DFT results

La3Se2S [P-3m1]
functional: r²SCAN+rVV10
elastic constant (C11): 128 GPa
elastic constant (C12): 44.8 GPa
elastic constant (C13): 66.3 GPa
elastic constant (C33): 105 GPa
elastic constant (C44): 64.3 GPa
elastic constant (C14): 32.1 GPa